Computed values

RbGaZrF6 (space group Cmcm) by r²SCAN -> conventional cell volume (36 atoms) 614.9 Å³, volume per atom 17.08 Å³
rhombohedral As2CaGa2 (space group #166) by r²SCAN -> cell volume V (hexagonal axes, 15 atoms) 344.6 Å³
tetragonal MnPd5Si (space group #123) by r2SCAN+rVV10 -> cell volume (Z = 1) 103.9 Å³
monoclinic Ge2NdRe2 (space group #12) by r²SCAN -> unit cell volume 380.4 Å³, number of atoms in the cell 20
tetragonal Bi2GeSe4 (space group #119) by PBEsol -> unit cell volume (14 atoms) 376.4 Å³
KNa2SmI6 (space group R3) by r2SCAN+rVV10 -> volume of the unit cell (hexagonal axes) 1227 Å³, number of formula units Z 3
monoclinic AcHO2 (space group #11) by r²SCAN -> cell volume V 119.7 Å³, number of formula units Z 2, volume per atom 14.96 Å³
tetragonal AuLaPtZn2 (space group #129) by r²SCAN -> cell volume V (10 atoms) 199.7 Å³
Pd by AM05 -> cell volume V 58.26 Å³, number of atoms in the cell 4
tetragonal CoHf2Pt9 (space group #123) by r²SCAN -> conventional cell volume 187.1 Å³, number of formula units Z 1, volume per atom 15.59 Å³
KNa2VO4 (space group I-42m) by LDA+U -> unit cell volume 224.2 Å³, number of formula units Z 2
tetragonal Hg2SSe (space group #122) by SCAN+rVV10 -> unit cell volume 433.7 Å³, number of atoms in the cell 16
monoclinic HfLa3LiO9Ti (space group #14) by r²SCAN -> conventional cell volume (60 atoms) 772.2 Å³, volume per atom 12.87 Å³
orthorhombic CdRh2Zn3 (space group #65) by HSE06 -> unit cell volume 175.8 Å³, number of formula units Z 2
monoclinic BiSSb3Te5 (space group #8) by PBE+D3(BJ) -> volume of the unit cell 610.8 Å³, number of atoms in the cell 20
tetragonal BiBrCd4STe (space group #119) by rVV10 -> unit-cell volume (16 atoms) 437.3 Å³, volume per atom 27.33 Å³
orthorhombic Hg4S3Te (space group #31) by PET-OMat-S (machine-learned potential) -> volume of the conventional unit cell 468.4 Å³, number of formula units Z 2
orthorhombic Ca2Sn by r²SCAN -> cell volume (Z = 4) 382.9 Å³
hexagonal Lu (space group #194) by PBE -> cell volume 58.02 Å³, number of atoms in the cell 2
orthorhombic BeHg3S2Se2 (space group #42) by HSE06 -> unit cell volume (32 atoms) 767.3 Å³
orthorhombic AlGa3N6Sc2 (space group #65) by PET-OMat-S (machine-learned potential) -> unit cell volume (24 atoms) 247.0 Å³
gamma-Ge3N4 by LDA -> volume of the unit cell 548.6 Å³, number of formula units Z 8
tetragonal GeSn3 (space group #122) by GAM -> volume of the conventional unit cell 439.4 Å³, number of formula units Z 4
Sr2Ni2GeSi (space group P4mm) by MACE-MPA-0 (machine-learned potential) (remark: doubtful: it relaxed to a cell whose proportions differ from the given one's by over 8%) -> conventional cell volume (6 atoms) 137.4 Å³
tetragonal CuRu4Zr5 (space group #123) by MACE-MPA-0 (machine-learned potential) -> cell volume V (10 atoms) 176.4 Å³
orthorhombic CuO6RbRu2 (space group #63) by r2SCAN+rVV10 -> conventional cell volume 604.4 Å³, number of atoms in the cell 40
MgTiIr2 (space group Fm-3m) by r²SCAN -> cell volume V (Z = 4) 233.3 Å³
hexagonal AlErNi2 (space group #194) by r²SCAN -> unit-cell volume 127.5 Å³, number of formula units Z 2
SrAl2HfO6 (space group I-42m) by r²SCAN -> volume of the conventional unit cell 201.6 Å³, number of atoms in the cell 20, volume per atom 10.08 Å³
SrMgCuSb2 (space group P3m1) by PBE -> conventional cell volume (5 atoms) 140.5 Å³, volume per atom 28.10 Å³
orthorhombic GeSiZr2 (space group #31) by r2SCAN+D3(BJ) -> cell volume V 143.5 Å³, number of formula units Z 2
monoclinic Br4Cs3Fr3H2 (space group #12) by PBEsol -> unit cell volume (Z = 2) 1021 Å³